{"compound": "TiCoCuNi", "space_group": "F-43m, #216", "method": "r²SCAN+SOC", "remark": "doubtful: a missing or small moment may come from starting with too little spin, or none", "density of states N(E) averaged over approximately E_F ± 0.2 eV [states/eV per atom]": 0.848}
{"compound": "YAuAgAl", "space_group": "F-43m, #216", "system": "fixed YAuAgIn cell", "method": "revTPSS", "density of states N(E) averaged over approximately E_F ± 0.2 eV [states/eV per atom]": 0.402, "Fermi-surface average of v_F [10⁵ m/s]": 6.832}
{"compound": "Au2CrO2", "space_group": "P-3m1, #164", "system": "+0.5% (0001) biaxial strain", "method": "HSE06", "remark": "doubtful", "density of states N(E) averaged over approximately E_F ± 0.2 eV [states/eV per atom]": 0.239}
{"compound": "MoW6", "space_group": "C2/m, #12", "method": "SCAN", "density of states N(E) averaged over approximately E_F ± 0.2 eV [states/eV per atom]": 0.441}
{"compound": "MgCuZn2O4", "space_group": "I-42m, #121", "method": "TM", "density of states N(E) averaged over approximately E_F ± 0.2 eV [states/eV per atom]": 0.629, "spin polarisation in the vicinity of the Fermi level [%]": -99.32, "highest spin moment of any atom [μ_B]": 0.581}
{"compound": "ordered Ge0.5Si1.5C3", "space_group": "Cm, #8", "system": "external pressure of 15 GPa", "method": "r²SCAN+SOC", "density of states N(E) averaged over approximately E_F ± 0.2 eV [states/eV per atom]": 0.137}
{"compound": "Pd2Ge", "space_group": "P63/mmc", "method": "r2SCAN", "density of states N(E) averaged over approximately E_F ± 0.2 eV [states/eV per atom]": 0.483}
{"compound": "Ag4SnSb", "space_group": "P4/mmm", "system": "+1% biaxial strain in the (110) plane", "method": "AM05", "density of states N(E) averaged over approximately E_F ± 0.2 eV [states/eV per atom]": 0.329, "strain energy [meV atom⁻¹]": 1.519, "⟨σ_∥⟩ (tension positive) [GPa]": 1.295}
{"compound": "YPdP", "space_group": "P63/mmc, #194", "system": "fixed LaPdP cell", "method": "HSE06", "density of states N(E) averaged over approximately E_F ± 0.2 eV [states/eV per atom]": 0.270}
{"compound": "MnFe4Co4Ni", "space_group": "P4mm, #99", "system": "under uniaxial strain of +1.5% in the [110] direction", "method": "r2SCAN", "density of states N(E) averaged over approximately E_F ± 0.2 eV [states/eV per atom]": 0.853, "spin polarisation in the vicinity of the Fermi level [%]": -58.91, "highest spin moment of any atom [μ_B]": 3.118}
{"compound": "Ni5Ge", "system": "(100)-oriented slab, roughly 11 Å in thickness, outermost Ni sites occupied by Co", "method": "PBEsol", "density of states N(E) averaged over approximately E_F ± 0.2 eV [states/eV per atom]": 1.361, "spin polarisation in the vicinity of the Fermi level [%]": -57.60, "highest spin moment of any atom [μ_B]": 1.597}
{"compound": "Ta2TiMo3", "space_group": "P4/mmm, #123", "method": "r²SCAN-L", "density of states N(E) averaged over approximately E_F ± 0.2 eV [states/eV per atom]": 1.181}
{"compound": "PbTaO3", "space_group": "Pm-3m, #221", "method": "PBEsol", "density of states N(E) averaged over approximately E_F ± 0.2 eV [states/eV per atom]": 0.421}
{"compound": "NiPt(11-20) slab", "space_group": "P3m1, #156", "system": "5.3 Å thick film", "method": "r2SCAN", "density of states N(E) averaged over approximately E_F ± 0.2 eV [states/eV per atom]": 0.610, "spin polarisation in the vicinity of the Fermi level [%]": -38.56, "highest spin moment of any atom [μ_B]": 1.276}
{"compound": "RhAs", "space_group": "Pnma", "system": "+1.6% uniaxial strain along [001], other dimensions held", "method": "PBEsol", "density of states N(E) averaged over approximately E_F ± 0.2 eV [states/eV per atom]": 0.490, "strain energy [meV atom⁻¹]": 2.740, "applied uniaxial stress (σ > 0 for tension) [GPa]": 3.691}
{"compound": "Mn2CoGe", "space_group": "F-43m", "method": "HSE06", "remark": "doubtful: the run may have ended in a false, metastable or unconverged electronic or spin state", "density of states N(E) averaged over approximately E_F ± 0.2 eV [states/eV per atom]": 0.164, "spin polarisation in the vicinity of the Fermi level [%]": 65.78, "highest spin moment of any atom [μ_B]": 3.984}
{"compound": "Mo3Co3Al2", "space_group": "R32, #155", "method": "optB88-vdW", "density of states N(E) averaged over approximately E_F ± 0.2 eV [states/eV per atom]": 0.885}
{"compound": "BaMgAu", "space_group": "P4/nmm", "method": "r²SCAN+rVV10+SOC", "remark": "doubtful: it relaxed to a cell whose proportions differ from the given one's by over 8%", "density of states N(E) averaged over approximately E_F ± 0.2 eV [states/eV per atom]": 0.721}
{"compound": "tetragonal VIr(101) slab", "system": "13.1 Å thick film", "method": "r²SCAN+D3(BJ)-ATM", "density of states N(E) averaged over approximately E_F ± 0.2 eV [states/eV per atom]": 0.796}
{"compound": "CaCu2GaSi", "space_group": "I4mm, #107", "system": "fixed CaRh2GaSi cell", "method": "LAK", "density of states N(E) averaged over approximately E_F ± 0.2 eV [states/eV per atom]": 0.398}
{"compound": "La4SnSe3(100) slab", "space_group": "I4/mmm, #139", "system": "15.4 Å thick film", "method": "r2SCAN", "density of states N(E) averaged over approximately E_F ± 0.2 eV [states/eV per atom]": 0.462}
{"compound": "Sr2Si3Al", "space_group": "P-6m2, #187", "system": "fixed Sr2Ga3Al cell", "method": "r²SCAN-L", "remark": "doubtful", "density of states N(E) averaged over approximately E_F ± 0.2 eV [states/eV per atom]": 0.467}
{"compound": "VFePtPd(100) slab", "space_group": "I-4m2, #119", "system": "5.6 Å thick film", "method": "r2SCAN", "remark": "doubtful", "density of states N(E) averaged over approximately E_F ± 0.2 eV [states/eV per atom]": 0.926, "spin polarisation in the vicinity of the Fermi level [%]": -17.46, "highest spin moment of any atom [μ_B]": 3.283}
{"compound": "Sn5BiSe6", "space_group": "C2/m", "system": "(010) surface, 12.4 Å film", "method": "LDA", "density of states N(E) averaged over approximately E_F ± 0.2 eV [states/eV per atom]": 0.322}